Computed values

Crystal & Symmetry & Theory & Remark & ΔE_mix vs. Pm-3m BeRh and Pm-3m AlRh [meV/atom] \\
\hline
BeAl2Rh3 & P-3m1 & LAK & doubtful: it includes the strain energy of another functional's geometry & -30.97 \\